First-principles data

Calculations on tetragonal RuMoTi2 (No. 123) with r2SCAN yield a L* (CIELAB colour) of 81, a CIELAB a* of -2, a color parameter b* of 1 and a CIELAB chroma C* of 2.

With r2SCAN, we obtain for triclinic WNa4O5 (No. 2) an rms atomic displacement of sodium per Cartesian direction at 0 K of 0.063 angstrom, an rms atomic displacement of tungsten per Cartesian direction at 0 K of 0.029 angstrom and an rms atomic displacement of oxygen per Cartesian direction at 0 K of 0.055 angstrom.

With r2SCAN, we obtain for δ-dinickel silicide an a-axis resistivity at room temperature of 18 micro-ohm cm, a resistivity ρb at room temperature of 17 micro-ohm cm and a resistivity parallel to c at room temperature of 20 micro-ohm cm. In the lab, it shows a resistivity of 25 μΩ cm (orthorhombic, approximate).

With r²SCAN+rVV10, we obtain for monoclinic ZrS3 (zirconium trisulfide) (No. 11) a G-modulus of 26 GPa and an E of 65 GPa.

With r²SCAN shifted to the HSE06 gap, we obtain for monoclinic Cu3CaBa2F14 (No. 15) a calculated absorption edge offset above Eg of 0.00 eV, a lowest photon energy with direct absorption coefficient α_dir ≥ 10 μm⁻¹ of 2.05 eV and an ideal solar cell efficiency for a 0.5 μm thick absorber with direct absorption only of 13.9 %.

With HSE06, we obtain for orthorhombic Mo2EuTlO8 (No. 60) a calculated band gap Eg of 2.55 eV.

Calculations on a small hole polaron in rhombohedral Ag3NSeO3 (No. 161) with r2SCAN (remark: no self-trapped carrier was found) yield a trapping energy of 0.00 eV.

With r²SCAN+rVV10, we obtain for a Pd(001)/Ga2O3(010) (β-gallia structure) stack (remark: this method failed a lab check: a work of adhesion's change between two substrates) a work of separation W_sep of 1.83 J m-2, an interfacial work of adhesion (bounded above by 2γ of the metal) of 1.83 J m-2 and a Young's contact angle of 97 °.

With r²SCAN with HSE06 band edges, we obtain for Sb on Bi's site in ZrCoBi (F-43m) (in the growth that favours it most) a formation energy (EF = Eg/2) of -0.06 eV.

With r²SCAN with HSE06 band edges, we obtain for CdTe(110) with an YGa2 overlayer (remark: this method failed its lab check) an electron barrier height of 0.12 eV and a hole barrier height of 1.12 eV.

With PET-OMAD-S (machine-learned potential), we obtain for Sn4ZnSe2Te3 (R3m) (remark: without LO-TO splitting) a highest phonon wavenumber at q = 0 (without LO–TO splitting) of 143 cm-1.

Calculations on a LuPd(110)/YPO4(110) junction with r²SCAN+rVV10 (remark: this method failed a lab check: work of separation) yield a work of separation W_sep of 1.09 J m-2.

With mBEEF, we obtain for the point defect Mo_{Ta} (next to 6 Ir, 5 Si and 4 Ta) in monoclinic Ir4Ta3ZrSi4 (No. 6) (1-in-6 replacement) an electronic DOS in a window of about ±0.4 eV centered on the Fermi energy of 0.378 states/eV per atom.

Calculations on the point defect v_{Pd}^0 (next to 2 Ag, 8 Pd and 2 Pt) in tetragonal AgPd6Pt (No. 123) (32 atoms per supercell) with HSE06 yield an electronic DOS in a window of about ±0.4 eV centered on the Fermi energy of 0.971 states/eV per atom.

Calculations on the point defect F_{O} in monoclinic Bi4CaO9 (No. 13) (4g site (0.27, 0.05, 0.95), chemical potentials set by the decomposition products) with r²SCAN with HSE06 band edges (remark: further charges may be stable) yield an E_form at the VBM (q = +1) of -0.37 eV and an E_form at the VBM (q = -1) of 2.20 eV.

With r2SCAN, we obtain for monoclinic PuRb2O3 (No. 12) a magnitude of the Pu spin magnetic moment with spin-orbit coupling of 3.46 Bohr magnetons and a net spin moment μS from a spin-orbit calculation of 3.86 μB per formula unit.

With r2SCAN, we obtain for GaSn9 (I-4) a magnetic moment of 0.00 μB/atom.

Calculations on R-3m KPrO2(0001) on Imma Zn2SnO4(101) [spinel (111)] with r²SCAN+rVV10 with HSE06 band edges (remark: 4f levels left out) yield a valence band step from Zn2SnO4 to KPrO2 of 1.26 eV and a conduction band step from Zn2SnO4 to KPrO2 of 3.47 eV.

With r²SCAN+rVV10 with HSE06 band edges, we obtain for the point defect v_{Sb} in orthorhombic Al2Sr5Sb6 (No. 62) (4c position, (x, y, z) = (0.5, 0.25, 0.91)) a number of unpaired electrons per defect of charge +1 of 0.00, a number of unpaired electrons per defect of charge 0 of 1 and a number of unpaired electrons per defect of charge -1 of 0.00.

Calculations on hexagonal Ga6Pt4Ba (No. 187) with r2SCAN (remark: metallic, and in good metals electrons carry most of the heat) yield a B/G of 2.90, a longitudinal speed of sound of 4.03 km/s, a sound velocity vT (shear mode) of 1.96 km/s, an average sound velocity of 2.20 km/s, a θD of 251 K and a minimum lattice thermal conductivity of 0.65 W/(m·K).

Calculations on Au on Si's site in amorphous SiO2 (mean over sites) with HSE06 (remark: this method failed its lab check; a learned potential made the glass; HSE06 spreads holes too much in silica) yield an acceptor ionization energy (0/-1) of 2.29 eV, an E_CBM - E(0/-1) of 5.20 eV, an E(-1/-2) - E_VBM of 5.67 eV and an E_CBM - E(-1/-2) of 1.83 eV.

With HSE06, we obtain for monoclinic VHfSi2O7 (No. 5) a high-frequency dielectric constant ε∞ of 3.21, a refractive index of 1.79, a Δn of 0.051, a normal-incidence reflectivity from ε∞ of 0.080 and an electronic polarizability volume of 13.0 Å³ per formula unit.

Calculations on orthorhombic RuZrSc2 (No. 71) with r2SCAN yield a plasma frequency of 3.98 eV, a root-mean-square Fermi velocity of 4.33 ×10⁵ m/s, a resistivity–mean free path product (ρλ) of 14.0 ×10⁻¹⁶ Ω m², a minimum unscreened plasma frequency of 3.57 eV, an ωp,max of 4.21 eV and a resistivity scaling figure of merit ρλ for the best axis of 11.8 ×10⁻¹⁶ Ω m².

Calculations on monoclinic Ti2Mn2BiSr3O12 (No. 12) with HSE06 yield a size of the largest magnetic moment inside any manganese atomic sphere of 2.98 Bohr magnetons and a size of the largest magnetic moment inside any oxygen atomic sphere of 0.13 Bohr magnetons.